Computed values

tetragonal Li2BaBi2 in I4/mmm / r²SCAN+rVV10 / volume 28.6 Å³ per atom
chalcopyrite CdGeP2 in I-42d, Sb on Ge's site, in the growth that favours it most / r²SCAN with HSE06 band edges / formation energy for EF in the middle of the band gap 1.15 eV
cubic CrRu3 in Pm-3m / PBEsol+DMFT / maximum long-time d-shell magnetic moment in the paramagnetic phase 0.542 μ_B / instantaneous d-shell moment (maximum over sites) 2.161 μ_B / quasiparticle mass renormalization 1.332
PbMn3Br8 in R-3m / r²SCAN+U+rVV10 / magnetic moment per atom 0.00 Bohr magnetons per atom
rhombohedral Ca3La in R-3m / r²SCAN / magnetic moment per atom 0.00 Bohr magnetons per atom
HgCd3Se4 in P-4m2 / r²SCAN+rVV10 / magnetic moment per atom 0.00 Bohr magnetons per atom
orthorhombic lithium orthothioborate in Pnma, Si atom occupying a B lattice site (Si(B)), under the most favorable growth conditions for the defect / r²SCAN with HSE06 band edges / formation energy for EF in the middle of the band gap 1.85 eV
Ti5Ga2As in Amm2 / r²SCAN / number of 4s electrons per arsenic atom in filled states 1.5 / normalized first moment of the occupied As 4s projected density of states about EF -12.14 eV / number of 4p electrons per arsenic atom in filled states 3.8 / normalized first moment of the occupied As 4p projected density of states about EF -4.18 eV